Simulation summary

compound & space group & theory & result \\
\hline
monoclinic sodium tetrasilicate & P21/c & r²SCAN+rVV10 & volume of the conventional unit cell 755.4 Å³; number of atoms in the cell 60 \\
orthorhombic V5Co & Cmmm & vdW-DF3-opt1 & unit cell volume (12 atoms) 147.8 Å³ \\